Simulation summary

crystal; symmetry; case; functional; result
Mn₃Cr₂Sb(PO₄)₆; P1; -; r²SCAN+U; "mean Mn Bader volume 9.1 Å^3; mean Cr Bader volume 8.9 Å^3; mean Sb Bader volume 8.9 Å^3; mean P Bader volume 2.9 Å^3; mean O Bader volume 15.0 Å^3"
CuZn₂AlS₄; I-42m; holes in the valence band; r²SCAN with spin–orbit coupling; "Seebeck coefficient at 900 K and a carrier concentration of 1e+18 cm⁻³ 816 uV/K; Seebeck coefficient at 900 K and a carrier concentration of 1e+19 cm⁻³ 618 uV/K; Seebeck coefficient at 900 K and a carrier concentration of 1e+20 cm⁻³ 421 uV/K; Seebeck coefficient at 900 K and a carrier concentration of 1e+21 cm⁻³ 232 uV/K"
LaIrSiO; P4/nmm; -; PBEsol; E_f -1.88 eV per atom
tantalum triselenide; Pmmn; -; r²SCAN+rVV10; "Ta 5d projected DOS at the Fermi level (states/eV per Ta atom) 0.23; Se 4p projected DOS at the Fermi level (states/eV per Se atom) 0.38"
Ba₂Ir₂Ge; Immm; -; r2SCAN; "ρ 9.76 g/cm^3; ΔE vs. competing phases 184 meV atom⁻¹; cohesive energy Ec 4.80 eV per atom; DOS at EF 0.66 per eV per atom"
NaInAs; C2/m; +1% biaxial strain in the (001) plane; LDA; mean density of states in a window of roughly ±0.2 eV centred on EF 0.120 states/eV per atom
CaY₂S₄; Pnma; holes in the valence band; r²SCAN with spin–orbit coupling; "(S²σ/τ)_max at room temperature 5.6 ×10¹⁰ W/(m K² s); (S²σ/τ)_max at T = 600 K 12 ×10¹⁰ W/(m K² s); (S²σ/τ)_max at T = 900 K 17 ×10¹⁰ W/(m K² s)"
Ca₅GaSi₂; I4/mcm; -; r2SCAN; "logarithmic volume derivative of the magnetic moment 0.47; bulk modulus B 38.3 GPa"
SiC₆N₄H₈F₆; Cmmm; -; r²SCAN+rVV10; "Vzz at the Si nucleus 2.68 ×10²¹ V/m²; silicon electric field gradient (EFG) asymmetry parameter 0.29; Vzz at the N nucleus 7.13 ×10²¹ V/m²; nitrogen electric field gradient (EFG) asymmetry parameter 0.69; magnitude of the N quadrupole coupling constant 3.52 MHz; highest pure quadrupole resonance frequency of nitrogen 3.25 MHz"
ZrMo₂–4H-SiC(0001) interface; -; -; r2SCAN; interfacial energy 0.61 J/m^2
Fe₂Ni₃Ir; P2₁/m; -; r2SCAN; "spontaneous magnetization 1.50 T; spin polarization P at the Fermi energy -50 %"
TlSbTe2; R-3m; (10-11) surface, ending in half a plane of Tl over Te, from the bulk band edges; HSE06; E_vac − E_VBM 4.34 eV